First-principles data

compound  space group  case  theory  E_vac − E_CBM [eV]
Ca2MgWO6 (calcium magnesium tungstate)  P21/c  (001) face, terminated by Ca2O2 over 2 O, from the bulk band edges  DFT-r2SCAN  1.55
YScO2S  P4mm  (100) face, terminated by half a layer of YO over ScOS, from the bulk band edges  DFT-HSE06  0.50